ZnCd$_{4}$S$_{3}$Se$_{2}$ in Immm, no. 71 by GGA-PBEsol => unit cell volume 397.6 Å³, number of formula units Z 2
Mg2Sn2HgTe5 in Cm by r²SCAN => volume of the unit cell 585.8 Å³, number of atoms in the cell 20